Simulation summary

Task: estimate the r²SCAN+rVV10 result for Ba3Sb4 (space group Fdd2).
Answer: Ba 5p electron count per atom (filled states) 6.0, occupied Ba 5p band center relative to the valence band maximum -13.38 eV, Sb 5s electron count per atom (filled states) 1.8, occupied Sb 5s band center relative to the valence band maximum -8.46 eV, Sb 5p electron count per atom (filled states) 4.2 and occupied Sb 5p band center relative to the valence band maximum -1.64 eV

Q: What does r²SCAN+rVV10 give for C17H14ClN3O4S (space group P-1)?
A: The N 2p electron count per atom (filled states) is 3.0, the occupied N 2p band center relative to the valence band maximum is -5.59 eV, the S 3p electron count per atom (filled states) is 3.8, the occupied S 3p band center relative to the valence band maximum is -3.37 eV, the Cl 3p electron count per atom (filled states) is 5.1 and the occupied Cl 3p band center relative to the valence band maximum is -3.10 eV.

Task: estimate the DFT-r2SCAN result for Hf2Ti3Fe2 (space group C2/m).
Answer: Hf 5d electron count per atom (filled states) 3.2, normalized first moment of the occupied Hf 5d projected density of states about EF -1.77 eV, Ti 3d electron count per atom (filled states) 2.9, normalized first moment of the occupied Ti 3d projected density of states about EF -1.59 eV, Fe 3d electron count per atom (filled states) 6.9 and normalized first moment of the occupied Fe 3d projected density of states about EF -1.93 eV

Q: What does r²SCAN+rVV10 give for C5H8N2S (space group Cmcm)?
A: The S 3p electron count per atom (filled states) is 4.5 and the occupied S 3p band center relative to the valence band maximum is -1.90 eV.

Task: estimate the r²SCAN+U result for CaAgFeF6 (space group P4_2nm).
Answer: Ag 4d electron count per atom (filled states) 9.9, occupied Ag 4d band center relative to the valence band maximum -0.78 eV, Fe 3d electron count per atom (filled states) 5.5, occupied Fe 3d band center relative to the valence band maximum -6.87 eV, F 2p electron count per atom (filled states) 5.7 and occupied F 2p band center relative to the valence band maximum -4.06 eV

Q: What does r²SCAN+rVV10 give for Y6Sn2BiSe3 (space group C2/m)?
A: The Bi 6s electron count per atom (filled states) is 1.6, the normalized first moment of the occupied Bi 6s projected density of states about EF is -11.32 eV, the Bi 6p electron count per atom (filled states) is 3.8, the normalized first moment of the occupied Bi 6p projected density of states about EF is -2.66 eV, the Se 4p electron count per atom (filled states) is 4.7 and the normalized first moment of the occupied Se 4p projected density of states about EF is -4.71 eV.

Task: estimate the DFT-r2SCAN result for Y3Co2Si3 (space group Cmcm).
Answer: Y 4d electron count per atom (filled states) 2.2, normalized first moment of the occupied Y 4d projected density of states about EF -2.39 eV, Co 3d electron count per atom (filled states) 7.9, normalized first moment of the occupied Co 3d projected density of states about EF -1.96 eV, Si 3p electron count per atom (filled states) 3.1 and normalized first moment of the occupied Si 3p projected density of states about EF -2.77 eV

Task: estimate the DFT-r2SCAN result for Ti2Pd9Sn (space group P4/mmm).
Answer: Sn 5p electron count per atom (filled states) 2.5 and normalized first moment of the occupied Sn 5p projected density of states about EF -4.49 eV

Q: What does DFT-r2SCAN give for MnCr2HfS6 (space group R3)?
A: The Mn 3d electron count per atom (filled states) is 5.3, the occupied Mn 3d band center relative to the valence band maximum is -2.74 eV, the Cr 3d electron count per atom (filled states) is 4.7, the occupied Cr 3d band center relative to the valence band maximum is -2.66 eV, the Hf 5d electron count per atom (filled states) is 2.6 and the S 3p electron count per atom (filled states) is 4.7.

Q: What does DFT-r2SCAN give for PdAsS (space group P2_13)?
A: The S 3p electron count per atom (filled states) is 4.5 and the normalized first moment of the occupied S 3p projected density of states about EF is -4.26 eV.

Q: What does DFT-r2SCAN give for Sr6PdAu5 (space group Cmmm)?
A: The Pd 4d electron count per atom (filled states) is 9.7, the normalized first moment of the occupied Pd 4d projected density of states about EF is -2.52 eV, the Au 5d electron count per atom (filled states) is 9.9 and the normalized first moment of the occupied Au 5d projected density of states about EF is -4.67 eV.

Q: What does r²SCAN+rVV10 give for C8H16Cl2N2OPtS (space group P-1)?
A: The C 2p electron count per atom (filled states) is 3.0, the occupied C 2p band center relative to the valence band maximum is -5.18 eV, the O 2p electron count per atom (filled states) is 4.8, the occupied O 2p band center relative to the valence band maximum is -3.67 eV, the S 3p electron count per atom (filled states) is 2.4 and the occupied S 3p band center relative to the valence band maximum is -6.77 eV.

Q: What does r²SCAN+rVV10 give for CaAcInBr6 (space group P-31c)?
A: The Br 4p electron count per atom (filled states) is 5.5 and the occupied Br 4p band center relative to the valence band maximum is -2.38 eV.

Q: What does DFT-r2SCAN give for MgCoIrSn (space group F-43m)?
A: The Co 3d electron count per atom (filled states) is 8.0, the normalized first moment of the occupied Co 3d projected density of states about EF is -1.81 eV, the Ir 5d electron count per atom (filled states) is 8.5, the normalized first moment of the occupied Ir 5d projected density of states about EF is -2.71 eV, the Sn 5s electron count per atom (filled states) is 1.4 and the normalized first moment of the occupied Sn 5s projected density of states about EF is -8.72 eV.

Q: What does r²SCAN+rVV10 give for K3TeF (space group Pm-3m)?
A: The F 2p electron count per atom (filled states) is 5.8 and the occupied F 2p band center relative to the valence band maximum is -4.18 eV.

Q: What does DFT-r2SCAN give for TiRhPtCu (space group Pmmm)?
A: The Ti 3d electron count per atom (filled states) is 2.8, the normalized first moment of the occupied Ti 3d projected density of states about EF is -3.30 eV, the Rh 4d electron count per atom (filled states) is 8.4, the normalized first moment of the occupied Rh 4d projected density of states about EF is -3.17 eV, the Pt 5d electron count per atom (filled states) is 9.0 and the normalized first moment of the occupied Pt 5d projected density of states about EF is -4.31 eV.